DFT results

compound, space group, case, method, remark, result
manganese ruthenium silicide (MnRu3Si6), "P-4c2, No. 116", "double counting: fixed, bands: r2scan, kelvin: 600", "r2SCAN+DMFT at 600 K with a fixed double counting, paramagnetic", -, "paramagnet's gap by DMFT 0.0 eV; mass enhancement by DMFT 1.35; electronic heat capacity coefficient γ by DMFT, per formula unit 26.4 mJ/(mol K²); paramagnet's largest lasting local moment along one axis by DMFT 0.57 μB; largest instantaneous local moment along one axis by DMFT 1.87 μB"
PdAu, Pm-3m, -, r²SCAN, -, mean Bader charge (Pd) 0.11 e; mean Bader charge (Au) -0.11 e
ordered YFe2Sn0.5Ge1.5, "Amm2, No. 38", "double counting: fixed, bands: pbesol, kelvin: 600", PBEsol+DMFT at 600 K with a fixed double counting, -, "magnetic ions' share of the states at the poorer edge of the gap by DMFT, taken as 0 if there is no gap or a wide band sets it 0.00 %"
cubic SiGe(110)/cubic GaP(110) interface, -, -, r2SCAN+rVV10, -, work of separation 2.61 J/m²; shortest distance across 2.27 Å
CaMgZn10, Pmmm, -, r²SCAN, -, width of hyperbolic range 0.00 eV; mean interband ε2 from 800 to 2500 nm 48
Ir3Sn4 intermetallic, "R-3m, No. 166", -, r²SCAN, -, volume 20.3 Å³/atom
NaRh5In4 intermetallic, "C2/m, No. 12", -, PBEsol, -, theoretical band gap 0.00 eV
RhPt2Au intermetallic, "R-3m, No. 166", -, r²SCAN, -, unscreened plasma energy of free electrons 6.70 eV; least unscreened plasma energy over polarisations 5.83 eV; plasmonic quality −ε1/ε2 at 633 nm 0.77; sunlight absorbed by an opaque piece 25 %; daylight through a 10 nm film 19 %; width of hyperbolic range 0.00 eV
CaN2 (calcium diazenide), "I4/mmm, No. 139", -, r²SCAN, -, rms displacement along one axis at 0 K (Ca) 0.051 Å; rms displacement along one axis at 0 K (N) 0.066 Å
ordered Sr0.5Ca0.5CO3, "Pmc2_1, No. 26", "lithium substitutional on strontium, in the growth that favours it most", r2SCAN with HSE06 band edges, further charges may be stable, formation energy with Fermi level at valence band top (charge 0) 1.45 eV; formation energy with Fermi level at valence band top (charge -1) 3.35 eV
rock-salt TaC, Fm-3m, "+1.6% biaxial strain in the (001) plane, other dimensions held", r²SCAN, -, theoretical band gap 0.00 eV
orthorhombic Bi2Al4O9(010)/monoclinic La2Si2O7(011) junction, -, -, r2SCAN+rVV10 with HSE06 band edges, -, valence offset (film less substrate) 0.08 eV; conduction offset (film less substrate) -3.01 eV
C15 YFe2, Fd-3m, -, r²SCAN, -, nearest neighbours (Fe–Fe) 2.60 Å; nearest neighbours (Y–Fe) 3.05 Å
ordered NaGaS1.5Se0.5, "C2, No. 5", -, HSE06, without LO-TO splitting, highest zone-center phonon frequency 371 cm-1
CrRuAs, P-62m, -, r²SCAN, -, "electrons per atom (filled shells, Cr 3d) 5.0; band centre from the Fermi level (filled shells, Cr 3d) -2.01 eV; electrons per atom (filled shells, Ru 4d) 7.4; band centre from the Fermi level (filled shells, Ru 4d) -2.61 eV; electrons per atom (filled shells, As 4s) 1.5; band centre from the Fermi level (filled shells, As 4s) -12.49 eV"
iron germanide (Fe2Ge), "Pbcm, No. 57", (100)-oriented surface, r²SCAN, -, work function 4.51 eV